Calculated properties

Crystal & Symmetry & Case & Method & Remark & Result \\
\hline
AgBiMo$_{2}$O$_{8}$ (silver bismuth molybdenum oxide) & I$\bar{4}$m2, tetragonal & - & r²SCAN with spin–orbit coupling & - & σ$_{aa}$/τ at zero doping and T = 900 K 9.4e-05 ×10¹⁸ per Ω m s; relaxation-time-normalized electrical conductivity of the undoped crystal parallel to the c axis at 900 K 0.00015 ×10¹⁸ per Ω m s \\
LiAlP$_{4}$O$_{12}$ & Pbcn, orthorhombic & - & r2SCAN & - & main component V$_{zz}$ of the EFG tensor at Li -0.182 ×10²¹ V/m²; η$_{Q}$(Li) 0.86; size of the Li NMR quadrupolar coupling C$_{Q}$ 0.176 MHz; highest ν$_{NQR}$(Li) 0.098 MHz; main component V$_{zz}$ of the EFG tensor at Al 0.58 ×10²¹ V/m²; η$_{Q}$(Al) 0.47 \\
beta-Ga2O3 & C2/m & Hf on Ga's site next to Zr on Ga's site & PBE0 & - & binding energy E$_{b}$ ((Hf$_{Ga}$–Zr$_{Ga}$)$^{••}$ formed from Hf$_{Ga}^{•}$ + Zr$_{Ga}^{•}$, positive = bound) -0.28 eV \\
LaYSb2O8 & I-4 & - & r2SCAN & - & ion-clamped dielectric constant 4.07; vibrational part of the static dielectric constant 16.1; RI 2.02; birefringence Δn 0.030; sub-bandgap reflectance 0.114; electronic polarizability α$_{e}$ 19.5 Å³ per formula unit \\
GaP/In0.25Al0.75P on GaP(001) & - & - & HSE06 with spin–orbit coupling & - & conduction band discontinuity ΔE$_{c}$ (positive if higher in In$_{0.25}$Al$_{0.75}$P) -0.490 eV; valence band discontinuity ΔE$_{v}$ (positive if higher in GaP) 0.289 eV; calculated E$_{g}$(GaP) 2.218 eV; calculated E$_{g}$(In$_{0.25}$Al$_{0.75}$P) 2.017 eV \\
Nb$_{2}$Al$_{3}$Pt$_{3}$ intermetallic & Pmmm, orthorhombic & SL with (m, n) = (1, 1) & LDA & - & DOS near E$_{F}$ (about ±0.4 eV) 0.723 states/eV per atom \\
BaSrPbBr$_{6}$ (barium strontium lead bromide) & P$\bar{3}$1c, trigonal & - & r²SCAN+rVV10 & - & calculated minimum direct band gap with spin-orbit coupling 3.65 eV \\
niobium monoboride (010) (Cmcm)/gallium arsenide (110) (F$\bar{4}$3m) interface & - & - & r²SCAN+rVV10 & this method failed a lab check: work of separation & work of interfacial separation 3.03 J/m2 \\